Simulation summary

Calculations on YCo6Ge6 [Immm] with r²SCAN yield an Y 4d partial density of states at the Fermi level per eV per Y atom of 0.16, a Co 3d partial density of states at the Fermi level per eV per Co atom of 0.31, a Ge 4s partial density of states at the Fermi level per eV per Ge atom of 0.006 and a Ge 4p partial density of states at the Fermi level per eV per Ge atom of 0.086.
Calculations on the (100) face of orthorhombic potassium silver fluoride KAgF<sub>3</sub> [Pnma, #62] (thickness t = 12.3 Å) with HSE yield a calculated band-gap energy of 0.0 eV.